Computed values

DFT (PBEsol) predicts that a vanadium atom occupying a Nb lattice site (6-fold site) in Nb3CaO6 [Immm, No. 71] (1 in 12) has a DOS spin polarization near EF of 17.16 %, a net spin magnetic moment per cell of 2.246 μB and a maximum site-projected spin moment of 1.536 μB.
r2SCAN+rVV10 gives Nb(110) on ZrSiO4(100) (zircon structure) an interfacial distance of 1.80 Å.
HSE06 hybrid DFT predicts that Ni14PtFe [Amm2, No. 38] has a mean density of states in a window of roughly ±0.4 eV centred on EF of 0.279 states/eV per atom, a DOS spin polarization near EF of -17.94 % and a maximum site-projected spin moment of 3.374 μB.
r2SCAN+rVV10 predicts that FrLi2As [Pmmn] has a conduction-band effective mass along c of 0.18 mₑ, an electron mass parallel to the b-axis of 0.18 mₑ and an electron effective mass along a of 0.27 mₑ.
r2SCAN meta-GGA predicts that CuSrSb [P6_3/mmc, No. 194] has a calculated density of 5.787 g/cm³, a mean NN distance of 2.877 Å and an average distance from Sb to its 3 nearest neighbors of 2.603 Å.
r2SCAN+U+rVV10 predicts that a (011)-oriented surface of C4H12N2O10P2V2 [P2_1/c, No. 14] (outermost layer O, subsurface H) has an O surface-atom displacement along the outward normal, referenced to the slab center of 0.09 Å.
r2SCAN meta-GGA gives InScAg2O4 [P-3m1, No. 164] a slope of Eg versus pressure of 12.7 meV/GPa, a calculated volume deformation potential of the band gap aV of -1.61 eV, a calculated direct band gap deformation potential ∂Eg,dir/∂ln V of -3.69 eV and a K of 127 GPa.
r2SCAN meta-GGA predicts that Ru7Ca2B8 [P4_2/m, No. 84] has a NN B–B separation of 1.77 Å, a nearest-neighbour Ru–B distance of 2.04 Å and a nearest-neighbour Ca–Ru distance of 3.06 Å.
r2SCAN meta-GGA gives Al3IrSc4 [Pmmm, No. 47] a N(EF) of 0.28 per eV per atom.
r2SCAN meta-GGA predicts that TcLaO5 [Cmcm, No. 63] has a formation enthalpy of -2.31 eV atom⁻¹.
r2SCAN meta-GGA gives Sc6AsP2S3 [C2/m] a formation enthalpy of -1.93 eV atom⁻¹.
HSE06 hybrid DFT gives Cd5TeS4 [I-4] a volume of 27.2 Å^3/atom.
r2SCAN meta-GGA gives Zn5Pd2Sc4 [P2/m, No. 10] an interband part of Im ε(ω) at a photon energy of 3 eV of 10 and an interband part of Im ε(ω) at a photon energy of 5 eV of 8.7.
BLYP predicts that strontium magnesium tetrafluoride [P2_1, No. 4] has a formation enthalpy of -3.87 eV atom⁻¹.
r2SCAN meta-GGA predicts that GaCu14Si [Amm2, No. 38] has a PDOS(EF) of copper 3d orbitals per eV per atom of Cu of 0.10, a PDOS(EF) of gallium 4s orbitals per eV per atom of Ga of 0.12, a PDOS(EF) of gallium 4p orbitals per eV per atom of Ga of 0.33 and a PDOS(EF) of silicon 3p orbitals per eV per atom of Si of 0.37.
r2SCAN+rVV10 shifted to the HSE06 gap gives Rb2AgNbSe4 [Fddd] a long-wavelength index of refraction of 2.30, a high-frequency dielectric constant ε∞ of 5.28, a n(589 nm) of 2.51, a long-wavelength refractive-index anisotropy of 0.113, a birefringence at 589 nm of 0.148 and a photon energy at which the direct absorption coefficient reaches 1 μm⁻¹ of 2.73 eV.
r2SCAN+rVV10 with HSE06 band edges gives the S self-interstitial in TmCsS2 [R-3m, No. 166] (remark: further charges may be stable) a zero-phonon transition energy for electron capture by the q = +2 defect of 2.56 eV, an E_rel (e⁻ capture at q = +2) of 1.26 eV, a luminescence peak if a centre of charge +2 captures an electron radiatively of 1.31 eV and a spectral width of the emission at T = 300 K (e⁻ capture, initial q = +2) of 0.63 eV.
r2SCAN+rVV10 predicts that Se-Ge-S glass (28 at.% Ge and 10 at.% S, balance Se) (remark: a learned potential made the glass) has a mass density (ρ) of 3.91 g/cm³.
r2SCAN+rVV10 predicts that F-43m BeTe(110) grown on I-42d ZnSiAs2(110), coincidence cell 3 has a work of separation of 0.47 J m-2, a smallest atom-to-atom distance between the two slabs of 2.17 Å and an interface dipole of -0.23 eV.
r2SCAN meta-GGA predicts that Li3Sc3TcO8 [R-3m] has a nearest-neighbour Tc–O distance of 2.02 Å, a nearest-neighbour Sc–O distance of 2.10 Å and a nearest-neighbour Li–O distance of 2.21 Å.
r2SCAN meta-GGA gives AuLaO3 [P2_1/m, No. 11] a mass-specific isochoric heat capacity at 298 K of 0.262 J/g·K.
AM05 predicts that In5CoLu [P4/mmm, No. 123] has a calculated E_gap of 0.00 eV.
HSE06 hybrid DFT gives a (101)-oriented surface of Cu3Mn2F12·12H2O [P-1, No. 2] (outermost layer 4 H, subsurface 2 F, from the bulk band edges) a surface electron affinity of 3.58 eV.
r2SCAN+U predicts that iron(III) arsenate [P-1, No. 2] has an antiferromagnetic ordering temperature of 38 K, a magnetic ordering temperature in the mean-field approximation of 91 K and a TCW of -120 K.